Crystal, Symmetry, Case, Method, Remark, Result
AgCuRhO₄, Imma, -, r²SCAN, -, distance to the convex hull 77 meV/atom; energy of cohesion 3.99 eV atom⁻¹; density of states at the Fermi level 0.44 per eV per atom; bare Sommerfeld coefficient 7.28 mJ/(mol K²); volumetric mass density 6.76 g/cm³
La₃AgGa₃, C2/m, -, r²SCAN, -, distance to the convex hull 23 meV/atom; energy of cohesion 3.93 eV atom⁻¹; density of states at the Fermi level 0.52 per eV per atom; bare Sommerfeld coefficient 8.68 mJ/(mol K²); volumetric mass density 6.62 g/cm³
ZrMnGa, Imma, -, r²SCAN, -, distance to the convex hull 38 meV/atom; energy of cohesion 4.36 eV atom⁻¹; density of states at the Fermi level 0.66 per eV per atom; bare Sommerfeld coefficient 4.68 mJ/(mol K²); volumetric mass density 7.01 g/cm³
CoIn2SnO6, R3, -, r2SCAN+U, -, phonon contribution to the entropy (T = 50 K) 11 J/(mol K); phonon contribution to the entropy (T = 100 K) 47 J/(mol K); phonon contribution to the entropy (T = 200 K) 128 J/(mol K); phonon contribution to the entropy (T = 298 K) 199 J/(mol K); phonon contribution to the entropy (T = 600 K) 351 J/(mol K); phonon contribution to the entropy (T = 1000 K) 473 J/(mol K)
Ir₈Ni, I4/mmm, under an applied pressure of 15 GPa, PBEsol+DMFT, -, electronic specific-heat coefficient γ 23.787 mJ/(mol K²)
La₄RuSe₂S, P2/m, -, r2SCAN+rVV10, -, distance to the convex hull 37 meV/atom; energy of cohesion 5.78 eV atom⁻¹; density of states at the Fermi level 0.71 per eV per atom; bare Sommerfeld coefficient 13.36 mJ/(mol K²); volumetric mass density 6.41 g/cm³
La₇Y₂₄GaO₄₈, R-3, element: Ga, "r2SCAN, harmonic, at constant volume", -, harmonic phonon specific heat C_ph at 298 K using the r2SCAN functional 1640 J/(mol K)
BaPtNiAs₂, I-4m2, -, PBEsol+DMFT, -, electronic specific-heat coefficient γ 10.295 mJ/(mol K²)
Sc₂Mg₂Cu, I4/mmm, -, r²SCAN, -, distance to the convex hull 0.0 meV/atom; energy of cohesion 3.21 eV atom⁻¹; density of states at the Fermi level 0.51 per eV per atom; bare Sommerfeld coefficient 6.05 mJ/(mol K²); volumetric mass density 3.24 g/cm³
monoclinic zinc diarsenide (ZnAs2), -, -, r²SCAN, -, C_V at 50 K 21.6 J/(mol K); C_V at 100 K 46.2 J/(mol K); C_V at 200 K 64.8 J/(mol K); C_V at 298 K 70.2 J/(mol K); C_V at 600 K 73.5 J/(mol K); C_V at 1000 K 74.4 J/(mol K)
amorphous Si95Mg5 oxide, -, -, r2SCAN+rVV10, a learned potential made the glass, vibrational entropy S_vib at 300 K 1.70 k_B per atom; phonon zero-point energy 104 meV/atom
Cr3Si-type Mo₃Sn, -, -, r²SCAN, -, C_V at 50 K 20.0 J/(mol K); C_V at 100 K 58.4 J/(mol K); C_V at 200 K 86.0 J/(mol K); C_V at 298 K 93.2 J/(mol K); C_V at 600 K 98.0 J/(mol K); C_V at 1000 K 99.2 J/(mol K)